First-principles data

the study of a defect (r²SCAN, against HSE06's band edges) run on stannite-type Cu₂ZnGeS₄, Cu-site Os finished: ΔHf of the defect at EF = E_VBM + Eg/2 in its most favorable growth limit = 3.41 eV
the study of a defect (r²SCAN, against HSE06's band edges) run on Ag₂CdSiTeS₃ [Cm], Te-site Sb finished: ΔHf of the defect at EF = E_VBM + Eg/2 in its most favorable growth limit = 0.92 eV
the study of a defect (r²SCAN, against HSE06's band edges) run on ZnBe₄S₅ [P2₁], Zn-site Al finished: ΔHf of the defect at EF = E_VBM + Eg/2 in its most favorable growth limit = 0.37 eV